First-principles data

chalcopyrite LiInTe2 by SevenNet-l3i5 (machine-learned potential) -> unit cell volume (Z = 4) 545.5 Å³, volume per atom 34.09 Å³
RhNi3 (Pmmn, #59) by DFT-PBEsol -> conventional cell volume (Z = 2) 90.60 Å³, volume per atom 11.33 Å³
D022 TaAl3 (I4/mmm) by EAM (force field) -> unit cell volume (Z = 2) 134.7 Å³, volume per atom 16.84 Å³
Ni3Ti-type TiPd3 by PET-MAD (a learned potential that was trained on r²SCAN), at its own relaxed structure and not DFT's -> conventional cell volume 236.5 Å³, number of atoms in the cell 16
InSb2O4Cl (P4/mmm, #123) by DFT-r2SCAN -> unit cell volume 121.3 Å³, number of atoms in the cell 8, volume per atom 15.16 Å³
RhIr2 (I4/mmm, #139) by HSEsol -> volume of the unit cell (Z = 2) 81.29 Å³, volume per atom 13.55 Å³
β-HgS (F-43m) by DFT-r2SCAN -> cell volume V (8 atoms) 208.3 Å³
Ga5PAs2Sb2 (Imm2, #44) by PET-OMat-S (machine-learned potential) -> unit cell volume 511.8 Å³, number of formula units Z 2
LiAsO2 (P4/nmm) by rev-vdW-DF2 -> volume of the conventional unit cell (Z = 2) 89.19 Å³, volume per atom 11.15 Å³
CoAsTe (Pmn21, #31) by DFT-PBEsol -> unit cell volume 107.4 Å³, number of atoms in the cell 6
TaAs (I41md) by rev-vdW-DF2 -> unit cell volume (8 atoms) 139.6 Å³, volume per atom 17.45 Å³
Fe2GeO4 (Fd-3m, #227) by DFT-r2SCAN -> conventional cell volume 589.7 Å³, number of formula units Z 8
RbO4Cl (I-42m) by DFT-r2SCAN -> unit cell volume (Z = 2) 230.2 Å³
Y4PdAu2Zn (R-3m) by DFT-r2SCAN -> cell volume V (hexagonal axes, 24 atoms) 541.0 Å³
MnFe6Co (R-3m) by DFT-r2SCAN -> volume of the unit cell (hexagonal axes) 287.5 Å³, number of atoms in the cell 24
Rb2SnSb (Pbcm, #57) by r²SCAN+rVV10 -> cell volume V 614.6 Å³, number of atoms in the cell 16
CaBe2P2 (P-3m1) by r²SCAN+D3(BJ) -> cell volume V (Z = 1) 79.03 Å³, volume per atom 15.81 Å³
Ag2InAlSe4 (I-4, #82) by DFT-r2SCAN -> unit-cell volume (16 atoms) 420.4 Å³
KLiY2Se4 (Cmcm) by r²SCAN+rVV10 -> cell volume (32 atoms) 826.9 Å³
Pb2SbNbO6 (Amm2, #38) by PW91 (remark: doubtful: it relaxed to a cell whose proportions differ from the given one's by over 8%) -> cell volume V 352.8 Å³, number of atoms in the cell 20
Zr6RuIr5 (P2/m) by DFT-r2SCAN -> volume of the unit cell (Z = 1) 212.6 Å³
La3P2 (C2/m, #12) by DFT-HSE06 -> cell volume (Z = 2) 320.6 Å³
beta-NaBH4 (P42/nmc, #137) by DFT-HSE06 -> cell volume V 109.8 Å³, number of atoms in the cell 12, volume per atom 9.150 Å³
NbVC (P3m1, #156) by TPSS -> unit cell volume (3 atoms) 37.69 Å³, volume per atom 12.56 Å³
HgCd2Te3 (Cc, #9) by r²SCAN+rVV10 -> unit cell volume 831.4 Å³, number of formula units Z 4, volume per atom 34.64 Å³
AgHg2InS4 (I-42m, #121) by MACE-MPA-0+D3(BJ) (machine-learned potential) -> unit-cell volume 404.6 Å³, number of formula units Z 2
Zn2BiBr (R-3m, #166) by DFT-PBE -> volume of the unit cell (hexagonal axes) 309.1 Å³, number of formula units Z 3
ZrMo2SiC4 (P3m1, #156) by PET-OMat-S (machine-learned potential) -> unit cell volume (Z = 1) 104.1 Å³
ZrPdSn (F-43m) by DFT-r2SCAN -> cell volume V (Z = 4) 256.9 Å³
LaRhAl4Si2 (P4/mmm, #123) by DFT-r2SCAN -> unit-cell volume (Z = 1) 145.1 Å³
TaCo2In (P4/mmm, #123) by DFT-r2SCAN (remark: doubtful) -> volume of the unit cell 59.25 Å³, number of formula units Z 1
413 MAX phase Ti4AlN3 by PET-OMat-S (machine-learned potential) -> cell volume (Z = 2) 182.8 Å³